{"compound": "BaLu2O4", "space_group": "Fd-3m", "method": "DFT-r2SCAN", "elastic stiffness C11 [GPa]": 146, "elastic stiffness C12 [GPa]": 107, "elastic stiffness C44 [GPa]": 50.8}